First-principles data

- Na5LiB6O12 (C2), temperature: 1200, phases: crystal: r²SCAN DFT-MD volume of the crystalline solid at 1200 K 8.84 Å^3/atom
- Mn2Fe(CN)6 (No. 162): r²SCAN mean atomic volume 13.3 Å^3/atom